Calculated properties

| Crystal | Space group | Theory | Remark | GaAs–AlAs mixing energy (F-43m endmembers as reference) [meV atom⁻¹] |
|---|---|---|---|---|
| CuAu-ordered Al0.5Ga0.5As | - | GFN1-xTB (tight binding) | - | -30.20 |
| Al3GaAs4 | P-43m | HSE | doubtful: it includes the strain energy of another functional's geometry | 1.957 |